Within r2SCAN meta-GGA, trigonal NbP2Ti (No. 164) is found to have a unit-cell volume of 63.88 Å³, a number of atoms in the cell of 4 and a volume per atom of 15.97 Å³. Within r2SCAN meta-GGA, HgWO4 (C2/c) is found to have a unit-cell volume of 339.0 Å³, a number of atoms in the cell of 24 and a volume per atom of 14.13 Å³. ilmenite O3SnZn was studied in HSE06 hybrid DFT, where its unit-cell volume (hexagonal axes, Z = 6) equals 342.6 Å³. Within r²SCAN+rVV10, monoclinic Ge3La6S2Te (No. 12) is found to have a unit-cell volume of 713.3 Å³, a number of formula units Z of 2 and a volume per atom of 29.72 Å³.